HfNb2Ge2 (space group P4/mbm) by r2SCAN => principal component of the electric field gradient at the hafnium site -10.0 ×10²¹ V/m², η_Q(Hf) 0.00, magnitude of the Hf quadrupole coupling constant 817 MHz, frequency of the uppermost Hf NQR line 175 MHz, principal component of the electric field gradient at the niobium site -2.23 ×10²¹ V/m², η_Q(Nb) 0.28
La5SbTe4 (space group I4/mmm) by r²SCAN+rVV10 => principal component of the electric field gradient at the antimony site -0.66 ×10²¹ V/m², η_Q(Sb) 0.00, magnitude of the Sb quadrupole coupling constant 8.62 MHz, frequency of the uppermost Sb NQR line 2.59 MHz
Ba2CuF6 (space group C2/m) by r²SCAN+U => principal component of the electric field gradient at the barium site -7.62 ×10²¹ V/m², η_Q(Ba) 0.50, magnitude of the Ba quadrupole coupling constant 43.5 MHz, frequency of the uppermost Ba NQR line 22.6 MHz, principal component of the electric field gradient at the copper site -23.9 ×10²¹ V/m², η_Q(Cu) 0.05
GdSiTe3 (space group R-3) by r²SCAN+rVV10 => principal component of the electric field gradient at the tellurium site 41.6 ×10²¹ V/m², η_Q(Te) 0.08
DyRuAsO (space group P4/nmm) by r2SCAN => principal component of the electric field gradient at the ruthenium site 4.90 ×10²¹ V/m², η_Q(Ru) 0.00, magnitude of the Ru quadrupole coupling constant 54.4 MHz, frequency of the uppermost Ru NQR line 16.3 MHz, principal component of the electric field gradient at the arsenic site -6.52 ×10²¹ V/m², η_Q(As) 0.00
Ca3Sn2S7 (space group Pbam) by r2SCAN => principal component of the electric field gradient at the tin site -7.90 ×10²¹ V/m², η_Q(Sn) 0.51
K2PtTeSe (space group Imm2) by r²SCAN+rVV10 => principal component of the electric field gradient at the selenium site -21.3 ×10²¹ V/m², η_Q(Se) 0.38
Y2Pd5Cu2Zn (space group P4/mbm) by r2SCAN => principal component of the electric field gradient at the yttrium site -4.02 ×10²¹ V/m², η_Q(Y) 0.16, principal component of the electric field gradient at the copper site -5.86 ×10²¹ V/m², η_Q(Cu) 0.60, magnitude of the Cu quadrupole coupling constant 31.2 MHz, frequency of the uppermost Cu NQR line 16.5 MHz
Ba2Mg4In3Al (space group P-4m2) by r2SCAN => principal component of the electric field gradient at the barium site 2.90 ×10²¹ V/m², η_Q(Ba) 0.05, magnitude of the Ba quadrupole coupling constant 16.6 MHz, frequency of the uppermost Ba NQR line 8.29 MHz, principal component of the electric field gradient at the aluminum site -2.21 ×10²¹ V/m², η_Q(Al) 0.00
Rb3Na3CrBr8 (space group C2/m) by r²SCAN+U+rVV10 => principal component of the electric field gradient at the chromium site -7.12 ×10²¹ V/m², η_Q(Cr) 0.05, magnitude of the Cr quadrupole coupling constant 25.8 MHz, frequency of the uppermost Cr NQR line 12.9 MHz
MgTi2Mo (space group P4/mmm) by r2SCAN => principal component of the electric field gradient at the magnesium site -0.80 ×10²¹ V/m², η_Q(Mg) 0.00, magnitude of the Mg quadrupole coupling constant 3.85 MHz, frequency of the uppermost Mg NQR line 1.15 MHz, principal component of the electric field gradient at the titanium site 2.54 ×10²¹ V/m², η_Q(Ti) 0.00
plutonium antimonide (space group P4/mmm) by r²SCAN+rVV10 => principal component of the electric field gradient at the antimony site -7.16 ×10²¹ V/m², η_Q(Sb) 0.00, magnitude of the Sb quadrupole coupling constant 94.1 MHz, frequency of the uppermost Sb NQR line 28.2 MHz
RbMnICl2 (space group P21/m) by r²SCAN+U+rVV10 => principal component of the electric field gradient at the rubidium site 2.17 ×10²¹ V/m², η_Q(Rb) 0.56, magnitude of the Rb quadrupole coupling constant 7.00 MHz, frequency of the uppermost Rb NQR line 3.68 MHz, principal component of the electric field gradient at the manganese site -5.33 ×10²¹ V/m², η_Q(Mn) 0.76
tin(II) tetrachloroaluminate (space group C2/c) by r²SCAN+rVV10 => principal component of the electric field gradient at the aluminum site 1.01 ×10²¹ V/m², η_Q(Al) 0.41, magnitude of the Al quadrupole coupling constant 3.58 MHz, frequency of the uppermost Al NQR line 1.04 MHz, principal component of the electric field gradient at the tin site 2.16 ×10²¹ V/m², η_Q(Sn) 0.06
LaMgH5 (space group Cmcm) by r2SCAN => principal component of the electric field gradient at the lanthanum site -6.77 ×10²¹ V/m², η_Q(La) 0.51, magnitude of the La quadrupole coupling constant 33.7 MHz, frequency of the uppermost La NQR line 7.03 MHz, principal component of the electric field gradient at the magnesium site 0.87 ×10²¹ V/m², η_Q(Mg) 0.94
NbSiO4 (space group I4_1/amd) by r2SCAN => principal component of the electric field gradient at the oxygen site -6.03 ×10²¹ V/m², η_Q(O) 0.41, magnitude of the O quadrupole coupling constant 3.73 MHz, frequency of the uppermost O NQR line 1.09 MHz